Crystal, Symmetry, Functional, Reflectance (450 nm) [%], Reflectance (550 nm) [%], Reflectance (633 nm) [%], Reflectance (650 nm) [%]
BaCa2Mg, I4/mmm, r²SCAN, 52, 45, 66, 68
Au₅AgSc₆, Cmmm, r²SCAN, 30, 30, 49, 51
ZnZr₃S, Cmcm, r²SCAN, 47, 49, 52, 52
Sn₃GaIr₂Ba₂, Cm, r²SCAN, 38, 40, 46, 48